DFT results

Crystal; Space group; System; Functional; Remark; Result
NaSe₃Tl; Cm, No. 8; -; r2SCAN meta-GGA; doubtful: it relaxed to a cell whose proportions differ from the given one's by over 8%; maximum phonon frequency at Γ (simulation cell) 247.6 cm^-1
Fe₃Ni₂Pd₂; Cmmm, No. 65; -; r2SCAN meta-GGA; -; "Fe 3d contribution to N(EF) in states per eV per Fe atom 0.73; Ni 3d contribution to N(EF) in states per eV per Ni atom 0.44; Pd 4d contribution to N(EF) in states per eV per Pd atom 0.19"
ScMn6Fe6; Immm; -; r2SCAN meta-GGA; -; net magnetic moment μ 0.00 μB per atom
SnTaV; I4mm, No. 107; -; r2SCAN meta-GGA; -; "interband imaginary permittivity ε″ at 0.5 eV 27; interband imaginary permittivity ε″ at 0.75 eV 31; interband imaginary permittivity ε″ at 1 eV 32; interband imaginary permittivity ε″ at 1.25 eV 29; interband imaginary permittivity ε″ at 1.5 eV 29; interband imaginary permittivity ε″ at 2 eV 24"
Co₂MnGe(100)/orthorhombic SrZrO₃(010); -; -; r2SCAN+rVV10; -; "minimum atom–atom distance between film and substrate 1.92 Å; interface dipole potential 1.07 eV"
B₁₂ScSr; P4/mmm, No. 123; -; r2SCAN meta-GGA; -; "Sr-site Vzz 0.22 ×10²¹ V/m²; asymmetry parameter of the electric field gradient at Sr 0.00; magnitude of e²qQ/h at the Sr site 1.60 MHz; highest nuclear quadrupole resonance frequency of strontium 0.267 MHz; Sc-site Vzz -0.07 ×10²¹ V/m²; asymmetry parameter of the electric field gradient at Sc 0.00"
CoFe₂Sn₃; Cmmm, No. 65; (001) surface; r2SCAN meta-GGA; -; specific surface energy 0.88 J/m^2
Li₇Mo₁₂S₁₆; P1, No. 1; -; r2SCAN meta-GGA; -; bulk elastic modulus 68 GPa
Pb(111) on top of SnO₂(101) (rutile structure); -; -; r2SCAN+rVV10; this method failed a lab check: a work of adhesion's change between two substrates; "interface separation energy 1.00 J/m^2; interfacial work of adhesion (bounded above by 2γ of the metal) 0.93 J/m^2; wetting angle θ 0 deg"
B₆CrLi₂MgP₁₂Re₂; Cm, No. 8; (110) surface, nonmagnetic calculation; r2SCAN meta-GGA; may be polar; specific surface energy 1.88 J/m^2
C30H40CoN6; P-1; -; r2SCAN+rVV10; -; "average QTAIM charge of N -1.29 e; average QTAIM charge of H 0.07 e; average QTAIM charge of Co 1.06 e; average QTAIM charge of C 0.12 e"
AuHf₄Si₄; C2/m, No. 12; -; r2SCAN meta-GGA; -; Fermi-level density of states 0.36 per eV per atom